DFT results

crystal, space group, functional, cell volume per atom [Å^3/atom]
monoclinic GeKMgP2, C2/m, r2SCAN+rVV10, 23.6